First-principles data

r2SCAN predicts that OSZn2 (P-4m2) has a cell volume V of 61.28 Å³ and a number of formula units Z of 1. r2SCAN gives ErKTe2 (R-3m) a cell volume V (hexagonal axes) of 420.0 Å³ and a number of formula units Z of 3. r2SCAN predicts that NPbSc3 (Pm-3m) has a cell volume V (Z = 1) of 89.40 Å³ and a volume per atom of 17.88 Å³. PBEsol gives Al5B2N7 (R3m) a cell volume V (hexagonal axes, Z = 3) of 386.8 Å³.